{"compound": "PuRuSb", "space_group": "P-62m", "method": "r²SCAN", "Ru–Sb nearest-neighbor distance [Å]": 2.77, "Pu–Ru nearest-neighbor distance [Å]": 3.01}
{"compound": "Cs5RbH6", "space_group": "C2/m", "method": "r²SCAN+rVV10", "Rb–H nearest-neighbor distance [Å]": 3.02, "Cs–H nearest-neighbor distance [Å]": 3.11}
{"compound": "ScHf2P3", "space_group": "Pnma", "method": "r²SCAN", "Hf–P nearest-neighbor distance [Å]": 2.61, "Sc–P nearest-neighbor distance [Å]": 2.62}
{"compound": "Ta2V3Si", "space_group": "R-3m", "method": "r²SCAN", "shortest V–V bond length [Å]": 2.46, "V–Si nearest-neighbor distance [Å]": 2.53, "Ta–Si nearest-neighbor distance [Å]": 2.89}
{"compound": "ZrCoCuIn", "space_group": "F-43m", "method": "r²SCAN", "Co–In nearest-neighbor distance [Å]": 2.76, "Zr–Co nearest-neighbor distance [Å]": 2.76, "Zr–Cu nearest-neighbor distance [Å]": 2.76}
{"compound": "RhPdSi", "space_group": "F-43m", "method": "r²SCAN", "Pd–Si nearest-neighbor distance [Å]": 2.43, "Rh–Si nearest-neighbor distance [Å]": 2.43}
{"compound": "Ba2Cu2Zn15", "space_group": "R-3m", "method": "r²SCAN", "shortest Zn–Zn bond length [Å]": 2.53, "shortest Cu–Cu bond length [Å]": 2.60, "Ba–Cu nearest-neighbor distance [Å]": 3.31}
{"compound": "LaFe2AsN", "space_group": "Cmcm", "method": "r²SCAN", "Fe–N nearest-neighbor distance [Å]": 1.92, "Fe–As nearest-neighbor distance [Å]": 2.45, "La–N nearest-neighbor distance [Å]": 2.67}
{"compound": "Pt3BiSbSe2", "space_group": "C2/m", "method": "r²SCAN", "Pt–Se nearest-neighbor distance [Å]": 2.46, "Pt–Sb nearest-neighbor distance [Å]": 2.63, "Pt–Bi nearest-neighbor distance [Å]": 2.87}
{"compound": "Sr2Pd3Al5", "space_group": "Ibam", "method": "r²SCAN", "Pd–Al nearest-neighbor distance [Å]": 2.53, "Sr–Al nearest-neighbor distance [Å]": 3.24}
{"compound": "Ba3Ag3Au", "space_group": "C2/m", "method": "r²SCAN", "shortest Ag–Ag bond length [Å]": 2.76, "Ag–Au nearest-neighbor distance [Å]": 2.81, "Ba–Au nearest-neighbor distance [Å]": 3.38, "Ba–Ag nearest-neighbor distance [Å]": 3.41}
{"compound": "KEuPSe4", "space_group": "Pnma", "method": "r²SCAN+rVV10", "P–Se nearest-neighbor distance [Å]": 2.19, "Eu–Se nearest-neighbor distance [Å]": 3.07, "K–Se nearest-neighbor distance [Å]": 3.38}
{"compound": "SrGe2", "space_group": "R-3m", "method": "r²SCAN", "shortest Ge–Ge bond length [Å]": 2.56, "Sr–Ge nearest-neighbor distance [Å]": 3.15}
{"compound": "C4H6ClLiN2", "space_group": "Pca21", "method": "r²SCAN+rVV10", "C–H nearest-neighbor distance [Å]": 1.09, "C–N nearest-neighbor distance [Å]": 1.15, "Li–N nearest-neighbor distance [Å]": 2.02, "Li–Cl nearest-neighbor distance [Å]": 2.31}
{"compound": "CsCl-type ScAl", "method": "r²SCAN", "Sc–Al nearest-neighbor distance [Å]": 2.92}
{"compound": "CrSnSbO6", "space_group": "P-31c", "method": "r²SCAN+U", "Cr–O nearest-neighbor distance [Å]": 1.98, "Sb–O nearest-neighbor distance [Å]": 1.98, "Sn–O nearest-neighbor distance [Å]": 2.09}
{"compound": "SrAu2Bi3", "space_group": "C2/m", "method": "r²SCAN+rVV10", "shortest Au–Au bond length [Å]": 2.83, "Au–Bi nearest-neighbor distance [Å]": 2.91, "Sr–Au nearest-neighbor distance [Å]": 3.14}
{"compound": "PdPtAgIn", "space_group": "F-43m", "method": "r²SCAN", "Pd–Ag nearest-neighbor distance [Å]": 2.79, "Pd–In nearest-neighbor distance [Å]": 2.79, "Pt–Ag nearest-neighbor distance [Å]": 2.79}
{"compound": "BaYCuTeS2", "space_group": "Cmcm", "method": "r²SCAN+rVV10", "Cu–S nearest-neighbor distance [Å]": 2.33, "Cu–Te nearest-neighbor distance [Å]": 2.62, "Y–S nearest-neighbor distance [Å]": 2.77, "Ba–S nearest-neighbor distance [Å]": 3.17}
{"compound": "AgTeO3", "space_group": "P21/c", "method": "r²SCAN", "Te–O nearest-neighbor distance [Å]": 1.86, "Ag–O nearest-neighbor distance [Å]": 2.23}
{"compound": "K2LiMoCl6", "space_group": "R-3m", "method": "r²SCAN+U+rVV10", "Mo–Cl nearest-neighbor distance [Å]": 2.45, "Li–Cl nearest-neighbor distance [Å]": 2.46, "K–Cl nearest-neighbor distance [Å]": 3.48}
{"compound": "CuSn2TeS3", "space_group": "R-3m", "method": "r²SCAN+rVV10", "Cu–S nearest-neighbor distance [Å]": 2.25, "Sn–S nearest-neighbor distance [Å]": 2.60, "Sn–Te nearest-neighbor distance [Å]": 2.90}
{"compound": "Ba3Zn4Ge4", "space_group": "Immm", "method": "r²SCAN", "Zn–Ge nearest-neighbor distance [Å]": 2.51, "Ba–Zn nearest-neighbor distance [Å]": 3.38}
{"compound": "CaV4O8", "space_group": "Cm", "method": "r²SCAN", "V–O nearest-neighbor distance [Å]": 1.78, "Ca–O nearest-neighbor distance [Å]": 2.36}